First-principles data

crystal  space group  theory  remark  magnetic moment [μB/formula unit]
copper selenide Cu₂Se  P4₃2₁2  r²SCAN+rVV10  -  0.00
Nb3Au  Pm-3n  DFT-r2SCAN  the magnetic order is undecided  0.7
LuCoGe  Pnma  DFT-PBE  -  0.00
Pt-Co-Ni compound PtCoNi  P3m1  DFT-PBEsol  another spin order may be lower  2.84
RbEuS2  R-3m  DFT-PBEsol  -  6.0
Fe-Co-Pt-Ni compound FeCo₂Pt₆Ni₃  C2/m  DFT-PBEsol  another spin order may be lower  11.49
Gd(NO3)(OH)2  P21  r²SCAN+rVV10  in its own antiferromagnetic order  0.00
chromium titanium selenide Cr₂TiSe₄  C2/m  DFT-PBEsol  -  6.34
strontium platinum arsenide SrPtAs₂  Cmcm  r²SCAN+rVV10  -  0.00
quaternary Heusler CrFeCoGe  F-43m  DFT (LDA)  another spin order may be lower  3.01
iron gallium boride Fe₂GaB₂  Cmmm  DFT-r2SCAN  -  3.04
lithium ruthenium bromide LiRuBr₆  R-3  DFT-r2SCAN  not the ground state  3.00